DFT results

[r²SCAN] TlVOF3 in P21 (remark: another spin order may be lower): total magnetic moment = 1.00 μB/formula unit
[PBEsol] sodium rhodium arsenide NaRh4As12 in Im-3: total spin moment = 0.00 μB/formula unit
[r²SCAN] CsTiSSe in Pmm2 (remark: another spin order may be lower): magnetic moment = 1.0 μB per formula unit
[r²SCAN] YbFe6Ga6 intermetallic in Immm: total spin moment = 12.32 μB per formula unit
[r2SCAN+rVV10] Hf2Zr3SnSb3 in Cmcm: magnetic moment = 0.00 μB/formula unit
[r²SCAN] Mn2PtAl intermetallic in P4/mmm: magnetic moment per formula unit = 0.00 μB
[r²SCAN] molybdenum nitride Mo4N3 in Imm2: total magnetic moment per formula unit = 0.00 μ_B
[r2SCAN+U] radium strontium cobalt oxide RaSr3Co4O12 in P1: magnetic moment per formula unit = 0.00 μB